First-principles data

r2SCAN meta-GGA predicts that CsInTe2 (I-42d, #122) has a formation energy of -0.89 eV per atom.